crystal  space group  case  lab value  theory  remark  result
triclinic Tl2InVF6  P-1, no. 2  -  -  r²SCAN+U  -  valence-band effective DOS at 300 K 1e+21 cm^-3; separation of the two highest valence bands in the VBM spin channel 0.01 eV; energy spacing ΔE between the α- and β-spin valence-band tops 0.56 eV
monoclinic RaHgF4  C2/c, no. 15  -  -  r2SCAN meta-GGA  -  calculated Eg^dir (with SOC) 2.98 eV
cubic MgLaYAl  F-43m, no. 216  -  -  MS1  -  N(E) within ~0.2 eV of EF 0.568 states/eV per atom; mean Fermi velocity ⟨vF⟩ 3.274 10⁵ m/s
orthorhombic PdAs2O6  Pmna, no. 53  -  -  r2SCAN meta-GGA  -  mean atomic volume 14.9 Å³ per atom
monoclinic Sr2MnSn2O8  C2/m, no. 12  -  -  r²SCAN+U  -  O 2p PDOS per atom integrated over occupied states 5.1; centre of gravity of the occupied O 2p states with respect to the top of the valence band -1.87 eV
NiAs-type MgTe  P63/mmc  +1.5% biaxial strain in the (0001) plane  unstrained MgTe (phase not stated): band gap = 3.49 eV  HSE06 hybrid DFT  -  calculated electronic band gap 1.35 eV
rhombohedral ZnAl3  R-3m, no. 166  -  -  r2SCAN meta-GGA  -  PDOS(EF) of zinc 3d orbitals per eV per atom of Zn 0.012; PDOS(EF) of aluminum 3p orbitals per eV per atom of Al 0.26
monoclinic Ag2CdSnTe3S  Cm, no. 8  conduction electrons  -  r²SCAN + SOC  The undoped crystal's own electrons and holes change the coefficient by 10 μV/K or more up to 10¹⁸ per cm³ at 600 K and up to 10¹⁹ at 900 K, and the second set's often at heavier doping and lower temperature too. Those values hang on the gap, and on giving electrons and holes the same relaxation time. r2SCAN usually makes a gap too narrow. HSE06 gives these bands a gap of 0.57 eV  max. power factor/τ (Seebeck magnitude ≥ 100 μV/K, T = 300 K) 0.97 ×10¹⁰ W/(m K² s); max. power factor/τ (Seebeck magnitude ≥ 100 μV/K, T = 600 K) 8.3 ×10¹⁰ W/(m K² s)
tetragonal La2MgIr4Si3  P-4m2, no. 115  -  -  r2SCAN meta-GGA  -  Si 3p PDOS per atom integrated over occupied states 2.9; barycentre of the filled part of the Si 3p band referenced to the Fermi energy -4.06 eV
cubic Na10SrSn12  I-43m, no. 217  -  -  HSE06 hybrid DFT  -  calculated electronic band gap 1.02 eV
Cu(001) on HfC(110) (rock salt structure)  -  -  -  r²SCAN+rVV10  -  interfacial distance 1.89 Å
rhombohedral Bi8Se3  R-3m, no. 166  -  -  r²SCAN+rVV10  -  reflectivity for light of wavelength 450 nm 66 %; reflectivity for light of wavelength 550 nm 61 %; reflectivity for light of wavelength 633 nm 58 %; reflectivity for light of wavelength 650 nm 57 %
tetragonal CaHfZrIr2  I-4m2, no. 119  -  -  r2SCAN meta-GGA  -  shear modulus 34.3 GPa; elastic modulus 94.5 GPa; transverse contraction ratio 0.38; density ρ 10.4 g/cm3; bulk modulus 128 GPa; A^U 0.55
trigonal TiPdTe4  P-3m1, no. 164  -  -  r2SCAN meta-GGA  doubtful  directionally averaged bare plasma frequency 2.251 eV; free-carrier plasma energy in the ab plane 2.343 eV; Drude plasma energy ħω_p along the c axis 2.053 eV
orthorhombic Ca3GaAlSi2  Imm2, no. 44  -  -  r2SCAN meta-GGA  -  Bader volume averaged over Ca sites 15.3 Å^3; Bader volume averaged over Ga sites 28.3 Å^3; Bader volume averaged over Al sites 15.8 Å^3; Bader volume averaged over Si sites 38.9 Å^3
(311) G-phase Sc6Ni16Si7 surface  -  -  -  r2SCAN meta-GGA  -  surface energy σ 2.27 J/m2
Rb2CuBr2Cl2  Cmce  at 300 K  -  r²SCAN+rVV10  -  ω at 50% κph accumulation 31 cm-1; ω at 90% κph accumulation 66 cm-1
Y4AsS3  I4/mmm  -  -  r2SCAN meta-GGA  -  electronic DOS at the Fermi energy 0.41 per eV per atom
tetragonal Cu2CrGeSe4  I-42m, no. 121  on the lattice of Cu2CrSiSe4  -  PBEsol+DMFT  -  maximum long-time d-shell magnetic moment in the paramagnetic phase 4.360 Bohr magnetons; maximum equal-time d-shell moment 4.441 Bohr magnetons
monoclinic Cu2PtO4  C2/m, no. 12  -  -  r2SCAN meta-GGA  -  elastic stiffness constant C11 150 GPa; elastic stiffness constant C12 90.6 GPa; elastic stiffness constant C13 86.9 GPa; elastic stiffness constant C22 268 GPa; elastic stiffness constant C23 129 GPa; elastic stiffness constant C33 142 GPa
rhombohedral Cs2HgTcCl6  R-3m, no. 166  -  -  r²SCAN+rVV10  -  Curie–Weiss temperature -15 K
AlInAs2(001) (P-4m2) [zincblende (100)]/CuI(100) (F-43m) stack, lattice match 2  -  -  -  r²SCAN+rVV10  -  work of separation 1.04 J/m2; closest atomic contact across the interface 2.33 Å; interfacial dipole step Δ_dip -0.21 eV
rhombohedral MoTe2  R3m, no. 160  temperature: 900, bands: hse06  -  Boltzmann transport at a constant relaxation time (r²SCAN's bands fitted to HSE06's, with spin-orbit coupling)  -  thermopower of the undoped material at 900 K -272 μV/K
Pt2TiO6  P-31m  (10-11) surface  -  r2SCAN meta-GGA  -  surface energy σ 1.56 J/m2